With r2SCAN meta-GGA, we obtain for In3Pt2Ca in Pn-3m, cubic a closest Ca–Pt contact distance of 2.83 angstrom and a closest Pt–In contact distance of 2.83 angstrom.
With r2SCAN meta-GGA, we obtain for Ti2PdPtAl2 in P-6m2 a closest Pd–Al contact distance of 2.55 angstrom, a closest Pt–Al contact distance of 2.55 angstrom and a nearest-neighbour Ti–Ti distance of 2.67 angstrom.
With r2SCAN+U+rVV10, we obtain for C14H26CoO20S2 in P-1, triclinic a closest H–O contact distance of 0.97 angstrom, a closest H–C contact distance of 1.08 angstrom, a closest C–O contact distance of 1.24 angstrom, a nearest-neighbour C–C distance of 1.38 angstrom, a closest O–S contact distance of 1.46 angstrom and a closest Co–O contact distance of 2.08 angstrom.
With r2SCAN+rVV10, we obtain for CuSbS2 in C2/c, monoclinic a closest Cu–S contact distance of 2.14 angstrom and a closest Sb–S contact distance of 2.46 angstrom.
Calculations on ZnAu4La5 in P4/mmm, tetragonal with r2SCAN meta-GGA yield a closest La–Au contact distance of 3.25 angstrom and a closest La–Zn contact distance of 3.25 angstrom.
With r2SCAN+rVV10, we obtain for HgV2Te4 in C2/m a closest V–Te contact distance of 2.66 angstrom and a closest Hg–Te contact distance of 3.06 angstrom.
Calculations on Mg3FeCl8 in C2/m with r2SCAN+U+rVV10 yield a closest Fe–Cl contact distance of 2.49 angstrom and a closest Mg–Cl contact distance of 2.49 angstrom.
Calculations on Ni9Hf2Te in P4/mmm, tetragonal with r2SCAN meta-GGA yield a nearest-neighbour Ni–Ni distance of 2.60 angstrom, a closest Hf–Ni contact distance of 2.61 angstrom and a closest Ni–Te contact distance of 2.61 angstrom.
With r2SCAN meta-GGA, we obtain for SrAu4Si2 in Cmmm a nearest-neighbour Si–Si distance of 2.47 angstrom, a closest Au–Si contact distance of 2.50 angstrom and a closest Sr–Au contact distance of 3.21 angstrom.
Calculations on Sn4PdIr3 in P2/m, monoclinic with r2SCAN meta-GGA yield a closest Ir–Sn contact distance of 2.66 angstrom and a closest Pd–Sn contact distance of 2.73 angstrom.
With r2SCAN+rVV10, we obtain for VNi2Te3 in P21/m, monoclinic a nearest-neighbour Ni–Ni distance of 2.47 angstrom, a closest Ni–Te contact distance of 2.49 angstrom and a closest Ni–V contact distance of 2.56 angstrom.
With r2SCAN meta-GGA, we obtain for K2YbMoO8P in Ibca, orthorhombic a closest P–O contact distance of 1.53 angstrom, a closest Mo–O contact distance of 1.75 angstrom, a closest Yb–O contact distance of 2.25 angstrom and a closest K–O contact distance of 2.69 angstrom.
Calculations on AlNi6V in P4/mmm, tetragonal with r2SCAN meta-GGA yield a nearest-neighbour Ni–Ni distance of 2.46 angstrom, a closest V–Ni contact distance of 2.46 angstrom and a closest Ni–Al contact distance of 2.49 angstrom.
Calculations on Al9Ag4La11 in Cmmm, orthorhombic with r2SCAN meta-GGA yield a nearest-neighbour Al–Al distance of 2.89 angstrom, a closest Ag–Al contact distance of 2.96 angstrom, a closest La–Ag contact distance of 3.07 angstrom, a nearest-neighbour La–La distance of 3.18 angstrom and a closest La–Al contact distance of 3.28 angstrom.
Calculations on Al2Zn2Y in I4/mmm, tetragonal with r2SCAN meta-GGA yield a nearest-neighbour Zn–Zn distance of 2.37 angstrom, a closest Zn–Al contact distance of 2.56 angstrom and a closest Y–Zn contact distance of 3.11 angstrom.
With r2SCAN meta-GGA, we obtain for Mg5Sr2As3N2 in I4/mmm, tetragonal a closest Mg–N contact distance of 2.06 angstrom, a closest Sr–N contact distance of 2.66 angstrom and a closest Mg–As contact distance of 2.93 angstrom.